C₆H₁₂PN₃ (space group R3m), (011̄2) surface
functional: r²SCAN
E_surf: 0.06 J/m^2

V3Tc3MnRu (space group R3m), (01-12) surface
functional: r2SCAN+rVV10
E_surf: 3.57 J/m^2

Sr₃RuO₆ (space group P2₁/c), (101̄) surface
functional: r²SCAN
E_surf: 0.91 J/m^2

Rh3InSn (space group R-3m), (0001) surface
functional: r²SCAN
E_surf: 1.23 J/m^2

V₇SbO₂₀ (space group P4/n), (101) surface
functional: r2SCAN+rVV10
E_surf: 0.73 J/m^2

CoMnS₂ (space group P4̄m2), (001) surface, S-terminated, with CoMn beneath
functional: r2SCAN+rVV10
E_surf: 0.19 J/m^2

YScPd2Ga2 (space group P-3m1), (11-20) surface, 8.8 Å film
functional: LDA
remark: doubtful: it includes the strain energy of another functional's geometry
E_surf: 1.73 J/m^2

La₂Cu₂O₅ (space group Pbam), (010) surface, O-terminated, with La beneath
functional: r²SCAN
E_surf: 0.72 J/m^2

Sc₃GaN (space group Pm3̄m), (310) surface
functional: r2SCAN+rVV10
E_surf: 1.98 J/m^2

In₃GaP₄ (space group I4̄2m), (100) surface, 14.4-Å-thick slab
functional: r2SCAN+D3(BJ)-ATM
E_surf: 1.20 J/m^2

Fe5Co24 (space group I-43m), (100) surface
functional: r²SCAN
E_surf: 2.44 J/m^2

BeCdSe2 (space group Pmn21), (100) surface, 11.7 Å film
functional: HISS
remark: doubtful: it includes the strain energy of another functional's geometry
E_surf: 0.31 J/m^2